Simulation summary

compound & space group & method & remark & ratio of bulk modulus to shear modulus & longitudinal acoustic velocity [km/s] & transverse sound velocity [km/s] & mean sound velocity v_m [km/s] & Θ_D [K] & minimum lattice thermal conductivity [W/(m K)] \\
\hline
monoclinic Sc₆CO₅ & C2/m & DFT (r2SCAN) & metallic, and in good metals electrons carry most of the heat & 1.45 & 8.92 & 5.34 & 5.91 & 785 & 2.2 \\
rhombohedral Sb₃Te & R3̄m & r2SCAN+rVV10 & metallic, and in good metals electrons carry most of the heat & 3.12 & 3.55 & 1.68 & 1.89 & 182 & 0.40 \\
monoclinic Ti₂IrSe₆ & C2/m & r2SCAN+rVV10 & metallic, and in good metals electrons carry most of the heat & 1.91 & 3.19 & 1.77 & 1.97 & 210 & 0.48 \\
cubic ZnMnFe₄O₈ & F4̄3m & r2SCAN+U & - & 2.56 & 7.28 & 3.69 & 4.13 & 554 & 1.7 \\